Computed values

Formula, Symmetry, Theory, Remark, Result
hexagonal LaScO3, P6_3/mmc, DFT-r2SCAN, has imaginary modes, min. phonon freq. (imag. as negative) -72 cm⁻¹; phonon cut-off frequency ν_max 696 cm⁻¹
trigonal LaAlWO6, P312, DFT-r2SCAN, has imaginary modes, min. phonon freq. (imag. as negative) -26 cm⁻¹; phonon cut-off frequency ν_max 831 cm⁻¹
tetragonal Tl2MnBr4Cl2, I4/mmm, r2SCAN+U+rVV10, has imaginary modes, min. phonon freq. (imag. as negative) -13 cm⁻¹
monoclinic SrV4O8, C2/m, r2SCAN+U, has imaginary modes, min. phonon freq. (imag. as negative) -161 cm⁻¹; phonon cut-off frequency ν_max 701 cm⁻¹; highest long-wavelength LO phonon frequency ωLO 701 cm⁻¹
marcasite-type CoSb2, -, DFT-r2SCAN, has imaginary modes, min. phonon freq. (imag. as negative) -91 cm⁻¹; phonon cut-off frequency ν_max 254 cm⁻¹
D03 Fe3Ga, -, DFT-r2SCAN, has imaginary modes, min. phonon freq. (imag. as negative) -50 cm⁻¹; phonon cut-off frequency ν_max 293 cm⁻¹
orthorhombic PbZrF6, Cmme, DFT-r2SCAN, has imaginary modes, min. phonon freq. (imag. as negative) -28 cm⁻¹; phonon cut-off frequency ν_max 598 cm⁻¹; highest long-wavelength LO phonon frequency ωLO 596 cm⁻¹
monoclinic CaHf(PO4)2, C2/m, DFT-r2SCAN, has imaginary modes, min. phonon freq. (imag. as negative) -33 cm⁻¹; phonon cut-off frequency ν_max 1232 cm⁻¹; highest long-wavelength LO phonon frequency ωLO 1232 cm⁻¹